Calculated properties

DFT-PBEsol gives PbIn2ZnSr in I4mm a volume of the conventional unit cell (10 atoms) of 269.6 Å³. DFT-PBE gives alpha-GaPO4 a cell volume V (18 atoms) of 244.7 Å³. DFT-HSE06 gives Ba2SeO5 in I4mm a volume of the unit cell of 275.7 Å³ and a number of formula units Z of 2. DFT-r2SCAN gives V5MoMn4 in P4/mmm a cell volume V (Z = 1) of 134.7 Å³. SCAN+rVV10 gives Ag3Sc2YS6 in P31m a unit cell volume of 255.2 Å³ and a number of atoms in the cell of 12. DFT-r2SCAN gives SnAg2BaTe4 in I222 a unit cell volume of 556.3 Å³ and a number of formula units Z of 2. DFT-PBEsol gives D03 GaFe3 in Fm-3m a unit cell volume of 185.0 Å³ and a number of atoms in the cell of 16. revPBE gives SnSiO4 in F-43m a unit-cell volume (24 atoms) of 556.2 Å³. r²SCAN+D3(BJ) predicts that C4H8N2O2S in P-1 has a volume of the unit cell (34 atoms) of 315.1 Å³. r²SCAN+rVV10 gives LaPb2Cl2F5 in Cmcm a cell volume of 677.6 Å³, a number of formula units Z of 4 and a volume per atom of 16.94 Å³. DFT-HSE06 gives In5Sr in P6/mmm a cell volume of 167.8 Å³ and a number of atoms in the cell of 6. DFT-PBEsol predicts that Ga2In2LuN5 in Imm2 has a conventional cell volume (20 atoms) of 278.1 Å³. r²SCAN+U predicts that FeBaTeO6 in P312 has a volume of the conventional unit cell (9 atoms) of 134.5 Å³. DFT-r2SCAN gives Na2Sb4O7 in C2/c a unit cell volume (52 atoms) of 953.2 Å³ and a volume per atom of 18.33 Å³. DFT-r2SCAN predicts that Ga20Sc3Lu9O48 in R32 has a conventional cell volume (hexagonal axes) of 2669 Å³, a number of formula units Z of 3 and a volume per atom of 11.12 Å³. r²SCAN+D3 gives orthorhombic SiS2 in Ibam a unit-cell volume of 291.2 Å³, a number of atoms in the cell of 12 and a volume per atom of 24.27 Å³. r²SCAN+rVV10 predicts that InCuCaTe3 in Cm has a conventional cell volume (Z = 2) of 407.9 Å³. DFT-PBEsol predicts that BiSO in I4/mmm has a unit cell volume of 222.3 Å³ and a number of atoms in the cell of 12. DFT-r2SCAN gives Al2PSb in Pmn2_1 a unit cell volume of 196.8 Å³ and a number of atoms in the cell of 8. DFT-r2SCAN predicts that Pm2LaRb3O6 in C2/m has a conventional cell volume of 454.1 Å³ and a number of formula units Z of 2. r²SCAN+rVV10 predicts that SnSb2Te3 in P3m1 has a unit cell volume of 578.0 Å³ and a number of formula units Z of 3. HSE06+D3(BJ) predicts that In4Se3S in R3m has a cell volume (hexagonal axes) of 657.4 Å³ and a number of atoms in the cell of 24. PET-OMAD-S+D3(BJ) (machine-learned potential) gives Cd6BeS7 in R3 a conventional cell volume (hexagonal axes) of 929.7 Å³ and a number of atoms in the cell of 42. DFT-PBEsol predicts that ZrCoLa2O6 in P4/mmm has a cell volume V of 125.4 Å³ and a number of formula units Z of 1. r²SCAN+rVV10 predicts that Cd2SiO4 in R-3 has a cell volume (hexagonal axes) of 1730 Å³, a number of atoms in the cell of 126 and a volume per atom of 13.73 Å³. DFT-r2SCAN gives Nb2O5 in I4/mmm a unit-cell volume of 263.5 Å³ and a number of atoms in the cell of 14. AM05 predicts that B2 RuTa in Pm-3m has a unit cell volume (2 atoms) of 30.92 Å³. MACE-MPA-0+D3(BJ) (machine-learned potential) predicts that cubic antiperovskite Sr3GeO in Pm-3m has a volume of the conventional unit cell (5 atoms) of 124.1 Å³ and a volume per atom of 24.82 Å³. DFT-HSE06 gives SnPb5S5Te in P3m1 a cell volume V of 348.8 Å³ and a number of formula units Z of 1. r²SCAN+D4 predicts that L12 Al3Sc has a unit cell volume of 67.48 Å³ and a number of formula units Z of 1. DFT-r2SCAN predicts that LiBSe2 in I-42d has a volume of the unit cell (Z = 4) of 283.9 Å³. DFT-PBEsol gives In4Cu7Pd in P-3m1 a unit cell volume of 177.2 Å³ and a number of formula units Z of 1.